DFT results

crystal; space group; theory; result
monoclinic Sc2Mn3Ni; C2/m; r²SCAN; "Sc 3d contribution to N(EF) in states per eV per Sc atom 0.87; Mn 3d contribution to N(EF) in states per eV per Mn atom 0.70; Ni 3d contribution to N(EF) in states per eV per Ni atom 0.32"
hexagonal Ca4OCl6; P63mc; r²SCAN; "shear modulus 18.7 GPa; tensile modulus 49.1 GPa; Poisson ratio 0.32; calculated density 2.66 g/cm3; bulk modulus (K) 44.6 GPa; universal elastic anisotropy (AU) 0.11"
SrZnPd2Ga; I-4m2; WC; density of electronic states g(E) within roughly 0.2 eV on either side of the Fermi level 0.421 states/eV per atom
orthorhombic BiSbTe; Pnma; HSE06 with spin–orbit coupling; "Sc (undoped, 300 K) 32 μV K⁻¹; Sc (undoped, 600 K) 35 μV K⁻¹; Sc (undoped, 900 K) 20 μV K⁻¹"